| compound | functional | remark | κ_AF(600 K) [W m-1 K-1] |
|---|---|---|---|
| amorphous Si0.5La0.33Ti0.17O1.835 | r2SCAN+rVV10 | a learned potential made the glass; this method failed its lab check; its conductivities tend to be low | 0.800 |
| amorphous Hf80Lu12Ti8 oxide | r2SCAN+rVV10 | a learned potential made the glass; this method failed its lab check; its conductivities tend to be low | 0.983 |
| amorphous As0.13Sb0.34Se0.53 | r2SCAN+rVV10 | a learned potential made the glass; this method failed its lab check; its conductivities tend to be low | 0.168 |
| amorphous In0.74Zn0.26O1.37 | r2SCAN+rVV10 | a learned potential made the glass; this method failed its lab check; its conductivities tend to be low | 0.886 |